DFT results

Crystal & Space group & Theory & Result \\
\hline
NbTe$_4$ & #130 & r2SCAN+rVV10 & states at the Fermi level per eV per atom of its element (Nb 4d) 0.22; states at the Fermi level per eV per atom of its element (Te 5s) 0.012; states at the Fermi level per eV per atom of its element (Te 5p) 0.11 \\
Pd6Au5Zn & Cmmm & r2SCAN & states at the Fermi level per eV per atom of its element (Pd 4d) 0.30; states at the Fermi level per eV per atom of its element (Au 5d) 0.16; states at the Fermi level per eV per atom of its element (Zn 3d) 0.004 \\
Hf$_3$MnCo$_2$ & #123 & r2SCAN & states at the Fermi level per eV per atom of its element (Hf 5d) 0.36; states at the Fermi level per eV per atom of its element (Mn 3d) 0.96; states at the Fermi level per eV per atom of its element (Co 3d) 0.19 \\
SrMg$_2$Ag & #63 & r2SCAN & states at the Fermi level per eV per atom of its element (Sr 4d) 0.82; states at the Fermi level per eV per atom of its element (Ag 4d) 0.026 \\
Ag$_5$Sb$_4$ & #139 & r2SCAN & states at the Fermi level per eV per atom of its element (Ag 4d) 0.043; states at the Fermi level per eV per atom of its element (Sb 5s) 0.033; states at the Fermi level per eV per atom of its element (Sb 5p) 0.45 \\
ScCoNi$_2$C & #123 & r2SCAN & states at the Fermi level per eV per atom of its element (Sc 3d) 0.23; states at the Fermi level per eV per atom of its element (Co 3d) 0.41; states at the Fermi level per eV per atom of its element (Ni 3d) 0.38; states at the Fermi level per eV per atom of its element (C 2p) 0.27 \\
Sc$_4$ZrNi$_2$Bi & #140 & r2SCAN & states at the Fermi level per eV per atom of its element (Sc 3d) 0.83; states at the Fermi level per eV per atom of its element (Zr 4d) 1.05; states at the Fermi level per eV per atom of its element (Ni 3d) 0.29; states at the Fermi level per eV per atom of its element (Bi 6s) 0.005; states at the Fermi level per eV per atom of its element (Bi 6p) 0.074 \\
Sc3RuGa3Si2 & P-62m & r2SCAN & states at the Fermi level per eV per atom of its element (Sc 3d) 0.37; states at the Fermi level per eV per atom of its element (Ru 4d) 0.27; states at the Fermi level per eV per atom of its element (Ga 4s) 0.019; states at the Fermi level per eV per atom of its element (Ga 4p) 0.11; states at the Fermi level per eV per atom of its element (Si 3p) 0.099 \\
SrIrZnGa & #160 & r2SCAN & states at the Fermi level per eV per atom of its element (Sr 4d) 0.35; states at the Fermi level per eV per atom of its element (Ir 5d) 0.40; states at the Fermi level per eV per atom of its element (Zn 3d) 0.011; states at the Fermi level per eV per atom of its element (Ga 4s) 0.037; states at the Fermi level per eV per atom of its element (Ga 4p) 0.50 \\
CaZrAs$_2$ & #160 & r2SCAN & states at the Fermi level per eV per atom of its element (Ca 3d) 0.10; states at the Fermi level per eV per atom of its element (Zr 4d) 0.24; states at the Fermi level per eV per atom of its element (As 4s) 0.001; states at the Fermi level per eV per atom of its element (As 4p) 0.15 \\
Ba2Ag2Sn & C2/c & r2SCAN & states at the Fermi level per eV per atom of its element (Ba 5d) 0.14; states at the Fermi level per eV per atom of its element (Ag 4d) 0.008; states at the Fermi level per eV per atom of its element (Sn 5s) 0.010; states at the Fermi level per eV per atom of its element (Sn 5p) 0.073 \\
Sc2Rh5AlB2 & P4/mbm & r2SCAN & states at the Fermi level per eV per atom of its element (Sc 3d) 0.28; states at the Fermi level per eV per atom of its element (Rh 4d) 0.24; states at the Fermi level per eV per atom of its element (Al 3p) 0.12; states at the Fermi level per eV per atom of its element (B 2p) 0.16 \\
Zr$_5$Ta & #8 & r2SCAN & states at the Fermi level per eV per atom of its element (Zr 4d) 0.81; states at the Fermi level per eV per atom of its element (Ta 5d) 0.97 \\
Sr2RhCu3Ge4 & P-4m2 & r2SCAN & states at the Fermi level per eV per atom of its element (Sr 4d) 0.41; states at the Fermi level per eV per atom of its element (Rh 4d) 0.94; states at the Fermi level per eV per atom of its element (Cu 3d) 0.14; states at the Fermi level per eV per atom of its element (Ge 4s) 0.056; states at the Fermi level per eV per atom of its element (Ge 4p) 0.48 \\
Pd$_6$GeBi$_2$ & #71 & r2SCAN & states at the Fermi level per eV per atom of its element (Pd 4d) 0.19; states at the Fermi level per eV per atom of its element (Ge 4s) 0.038; states at the Fermi level per eV per atom of its element (Ge 4p) 0.32; states at the Fermi level per eV per atom of its element (Bi 6s) 0.052; states at the Fermi level per eV per atom of its element (Bi 6p) 0.52 \\
Ti$_4$RhCu & #123 & r2SCAN & states at the Fermi level per eV per atom of its element (Ti 3d) 0.46; states at the Fermi level per eV per atom of its element (Rh 4d) 0.21; states at the Fermi level per eV per atom of its element (Cu 3d) 0.094 \\